{"formula": "Ca2CsF7Na2", "sg": "I4/mmm, No. 139", "xc": "r2SCAN", "formation energy per atom [eV atom⁻¹]": -3.6}
{"formula": "Al2Pt9Sb", "sg": "P4/mmm, No. 123", "xc": "r2SCAN", "450 nm reflectance [%]": 61, "550 nm reflectance [%]": 63, "633 nm reflectance [%]": 61, "650 nm reflectance [%]": 61}
{"formula": "Co4CuGaS8", "sg": "F-43m, No. 216", "xc": "HSE06 + SOC", "undoped Seebeck coefficient at 900 K in the density-of-states scattering model [uV/K]": -162}
{"formula": "ordered CoSn0.5Ge0.5", "sg": "P21/c, No. 14", "xc": "r2SCAN", "bulk modulus K [GPa]": 145}
{"formula": "CuNbO3 (110) surface", "sg": "C2/m, No. 12", "case": "outermost layer O, subsurface O and NbO", "xc": "r2SCAN", "mean of the two principal surface stresses (tension positive) [N/m]": 0.6}
{"formula": "Mg3V2O8", "sg": "R-3m", "case": "interstitial H", "xc": "r²SCAN with HSE06 band edges", "ZPL energy for hole capture by the 0 charge state [eV]": 3.14, "Franck–Condon relaxation energy on hole trapping by the 0 charge state [eV]": 1.12, "mean phonon energy of the q → q + 1 hole-capture transition with q = 0 [meV]": 76, "lower limit on the Huang–Rhys factor for hole capture by a center of charge 0": 14.7, "classical energy barrier for hole capture by multiphonon emission at charge 0 [eV]": 0.90, "emission peak energy for radiative hole capture in charge state 0 [eV]": 2.01}
{"formula": "MoPd2", "sg": "I4/mmm, No. 139", "case": "using the TaPd2 cell parameters", "xc": "PBEsol", "bulk resistivity × MFP, basal plane [10⁻¹⁶ Ω m²]": 23.83, "ρλ product along [001] [10⁻¹⁶ Ω m²]": 15.40}
{"formula": "orthorhombic lanthanum yttrium oxide (001)/cubic LuNiSb(110) junction", "xc": "r²SCAN+rVV10", "work of interfacial separation [J m⁻²]": 2.13, "shortest interatomic distance across the interface [Å]": 2.04, "interface dipole potential step ΔV [eV]": -1.18}
{"formula": "I6K2Th", "sg": "P-31m, No. 162", "xc": "rev-vdW-DF2", "formation energy per atom [eV atom⁻¹]": -1.6}
{"formula": "Cu2HfY", "sg": "P4/mmm, No. 123", "xc": "MS-B86bl", "average DOS within approximately ±0.2 eV of the Fermi level [states/eV per atom]": 1.044, "⟨vF⟩ [10⁵ m/s]": 2.667}
{"formula": "CaCs2Te2", "sg": "Ibam, No. 72", "xc": "PET-OMAD-S (machine-learned potential)", "modulus of rigidity (Hill average) [GPa]": 4.19, "Young's modulus (Voigt–Reuss–Hill average) [GPa]": 11.33, "ν (Hill average)": 0.353, "speed of sound (longitudinal, polycrystalline) [km s⁻¹]": 2.185, "vt (polycrystal) [km s⁻¹]": 1.042, "θD from the mean sound velocity [K]": 95.80}
{"formula": "orthorhombic yttrium fluoride (010) deposited on rhombohedral germanium telluride (11-20)", "xc": "r²SCAN+rVV10 with HSE06 band edges", "valence band offset ΔEv (positive if lower in GeTe) [eV]": -6.15, "conduction band offset ΔEc (positive if lower in GeTe) [eV]": 3.46}
{"formula": "Al2MoTi3", "sg": "P-3m1, No. 164", "case": "[0001] axis strained by +1.5%, remaining dimensions unchanged", "xc": "HSE06", "theoretical Eg [eV]": 0.0}
{"formula": "Ta3Pt", "sg": "Pm-3n", "xc": "HISS", "remark": "doubtful: the average over energy may be far from the value at the Fermi level itself, and can even change the other way", "average DOS within approximately ±0.4 eV of the Fermi level [states/eV per atom]": 0.743}
{"formula": "P4PuUY2", "sg": "P2/m, No. 10", "xc": "HSE06", "theoretical Eg [eV]": 0.0}
{"formula": "beryllia", "sg": "Pm-3n, No. 223", "case": "at p = 10 GPa", "xc": "HSE06+BSE", "Eb^exc of the direct-exciton ground state [eV]": 0.731, "EX (lowest bright state) [eV]": 6.474, "589 nm refractive index with excitonic contributions included": 1.659, "lab value": "BeO (P63mc) at ambient pressure: refractive index 1.724 (at 589 nm); BeO (wurtzite, P63mc) at ambient pressure: exciton binding energy 175 meV"}